DFT results

C4H10CuN12 in P21/c by r2SCAN+rVV10 → V_zz at the Cu nucleus -8.98 ×10²¹ V/m², (V_xx − V_yy)/V_zz at the Cu site 0.35, modulus of the copper nuclear quadrupole coupling e²Qq/h 47.8 MHz, highest ν_NQR(Cu) 24.4 MHz
reidite (ZrSiO4) by DD-RSH-CAM → computed maximum bandgap in the neighbourhood of the Fermi energy 7.503 eV, computed E_gap (HOMO-LUMO) 7.503 eV [lab value: ZrSiO4 (phase not stated): band gap 6.5 eV]
BaCuFeCmO5 in P4mm by r2SCAN+U shifted to the HSE06 gap → index of refraction at 589 nm for light polarized perpendicular to the c-axis 2.44, refractive index n_c at 589 nm 2.14
Pt2LaCaSi2 in P-3m1 by r2SCAN meta-GGA → hyperbolic bandwidth 0.11 eV, avg. Im ε_inter for λ from 800 to 2500 nm 27
MoCu3La4O12 in P21/m by r2SCAN meta-GGA → energy above the convex hull 21 meV/atom, cohesion energy 5.93 eV/atom, ρ 5.75 g/cm^3
AgKRbAs in P21/m by r2SCAN+rVV10 → volume 30.5 Å³/atom
CsPdS in C2/m by r2SCAN+rVV10 → ε_2^inter(0.5 eV) 0.11, ε_2^inter(0.75 eV) 0.06, ε_2^inter(1 eV) 1.3, ε_2^inter(1.25 eV) 1.0, ε_2^inter(1.5 eV) 0.50, ε_2^inter(2 eV) 0.41
Hf3N4 in R-3m, (11-20) face, slab thickness = 8.5 Å by r2SCAN+SOC → VBM depth below vacuum 3.45 eV